Calculated properties

* Zr5Si3 on an InAs(100) substrate: r2SCAN meta-GGA energy per unit interface area -0.14 J/m2
* ReSi on Si(110), with segregated Sc: r2SCAN meta-GGA energy per unit interface area 0.79 J/m2
* Ag on an AlGaN2(000-1) substrate: r2SCAN meta-GGA energy per unit interface area 2.09 J/m2
* Sb on a Si(100) substrate: r2SCAN meta-GGA energy per unit interface area 0.512 J/m2